DFT results

- FeI3 [P63/mcm], on the lattice of RuI3: rev-vdW-DF2 (remark: doubtful) density of electronic states g(E) within roughly 0.2 eV on either side of the Fermi level 0.850 states/eV per atom